Simulation summary

At the PET-OMAD-S+D3(BJ) (machine-learned potential) level, monoclinic RbNaTeBr$_4$Cl$_2$ (C2) (remark: doubtful: it relaxed to a cell whose proportions differ from the given one's by over 8%) shows a conventional cell volume of 598.4 Å³, a number of atoms in the cell of 18 and a volume per atom of 33.25 Å³.

According to PBEsol, tetragonal RbNa$_2$H$_2$F (I4/mmm) has a conventional cell volume of 213.9 Å³ and a number of formula units Z of 2.

According to rVV10, trigonal ordered Hf$_{0.75}$Zr$_{0.25}$Se$_2$ (P$\bar{3}$m1) has a conventional cell volume (12 atoms) of 311.1 Å³.

At the r²SCAN level, cubic ScNbTc$_4$ (F$\bar{4}$3m) shows a conventional cell volume of 391.0 Å³, a number of atoms in the cell of 24 and a volume per atom of 16.29 Å³.

According to r²SCAN, monoclinic Ca$_2$Fe$_2$CP$_2$ (C2/m) has a conventional cell volume (14 atoms) of 225.1 Å³.

At the rev-vdW-DF2 level, CdI2-type hafnium(IV) selenide shows a conventional cell volume of 74.48 Å³ and a number of formula units Z of 1.

According to r²SCAN, rhombohedral NaAgNb$_2$O$_6$ (R3) has a conventional cell volume (hexagonal axes) of 364.2 Å³ and a number of atoms in the cell of 30.

At the LDA level, galena (lead sulphide) shows a conventional cell volume (8 atoms) of 200.4 Å³ and a volume per atom of 25.04 Å³.

According to r²SCAN, cubic trinickel silicide (Pm$\bar{3}$m) has a conventional cell volume of 41.64 Å³, a number of formula units Z of 1 and a volume per atom of 10.41 Å³.

According to HSE06, tetragonal RhPt$_8$ (I4/mmm) has a conventional cell volume of 269.2 Å³, a number of atoms in the cell of 18 and a volume per atom of 14.96 Å³.

According to HSE06, SrRhGa (P4/nmm) has a conventional cell volume of 146.0 Å³ and a number of formula units Z of 2.

At the r²SCAN level, rhombohedral Na$_2$Pt(BO$_3$)$_2$ (R$\bar{3}$) shows a conventional cell volume (hexagonal axes, Z = 3) of 337.3 Å³.

According to r²SCAN, triclinic Ac$_2$AuIrO$_8$ (P$\bar{1}$) has a conventional cell volume (12 atoms) of 171.8 Å³.

According to PBEsol, cubic RhAlSb (F$\bar{4}$3m) has a conventional cell volume of 224.4 Å³ and a number of atoms in the cell of 12.

At the PET-MAD-S 1.6+D3(BJ) (machine-learned potential) level, Cd2Hg4S3Se3 (P3m1) shows a conventional cell volume of 326.1 Å³ and a number of atoms in the cell of 12.

According to r²SCAN, hexagonal Zr$_3$PtNiMnAl$_3$ (P$\bar{6}$) has a conventional cell volume of 148.2 Å³ and a number of formula units Z of 1.

At the r²SCAN level, trigonal LaHfNi$_2$Ge$_2$ (P$\bar{3}$m1) shows a conventional cell volume of 109.1 Å³, a number of atoms in the cell of 6 and a volume per atom of 18.19 Å³.

At the r²SCAN level, orthorhombic La$_2$CuInSe$_5$ (Pnma) shows a conventional cell volume (36 atoms) of 883.4 Å³.

At the r2SCAN+rVV10 level, orthorhombic V$_6$Mo$_3$MnCr$_2$ (Cmmm) shows a conventional cell volume of 313.8 Å³ and a number of atoms in the cell of 24.

At the MACE-MPA-0 (machine-learned potential) level, cubic Cs2RbInF6 (Fm-3m) shows a conventional cell volume (40 atoms) of 894.9 Å³.

At the PBE level, rocksalt tin(II) selenide shows a conventional cell volume of 222.2 Å³ and a number of formula units Z of 4.

At the r²SCAN level, tetragonal La$_2$EuAl$_2$O$_7$ (I4/mmm) shows a conventional cell volume of 288.0 Å³ and a number of atoms in the cell of 24.

At the MACE-MPA-0 (machine-learned potential) level, rhombohedral NaNbO$_2$ (R3m) shows a conventional cell volume (hexagonal axes, Z = 3) of 137.9 Å³.

At the r2SCAN+rVV10 level, orthorhombic SrSbSe$_3$ (P2$_1$2$_1$2$_1$) shows a conventional cell volume (Z = 16) of 2197 Å³.

At the r²SCAN level, cubic Hg$_4$Te$_3$S (P$\bar{4}$3m) shows a conventional cell volume of 264.8 Å³, a number of formula units Z of 1 and a volume per atom of 33.10 Å³.

At the r²SCAN level, IrO2 (P42/mnm) shows a conventional cell volume (Z = 2) of 63.66 Å³ and a volume per atom of 10.61 Å³.

At the r²SCAN level, tetragonal Ca$_9$Sb$_2$As$_4$O$_2$ (I4/m) shows a conventional cell volume (34 atoms) of 861.2 Å³ and a volume per atom of 25.33 Å³.

According to r2SCAN+SOC, Ca2AgAu4Sb3 (P-4m2) has a conventional cell volume (Z = 1) of 235.9 Å³ and a volume per atom of 23.59 Å³.

According to r2SCAN+rVV10, ZnGaOF3 (Pmn21) has a conventional cell volume (Z = 2) of 129.7 Å³.

According to PBEsol, rhombohedral SrAuZnGa (R3m) has a conventional cell volume (hexagonal axes) of 276.3 Å³ and a number of formula units Z of 3.

At the r²SCAN level, Hf2ZrO (P63/mmc) shows a conventional cell volume of 140.5 Å³ and a number of formula units Z of 2.

At the GFN1-xTB (tight binding) level, zinc-blende BeSe (F-43m) shows a conventional cell volume (Z = 4) of 136.1 Å³ and a volume per atom of 17.01 Å³.